{"compound": "SrC18", "space_group": "P-62m", "method": "r²SCAN+rVV10", "energy above hull (E_hull) [meV per atom]": 5, "cohesive energy (E_coh) [eV atom⁻¹]": 7.44, "total density of states (TDOS) at E_F [per eV per atom]": 0.12, "unenhanced Sommerfeld coefficient γ [mJ/(mol K²)]": 5.5, "mass per unit volume [g/cm³]": 2.74}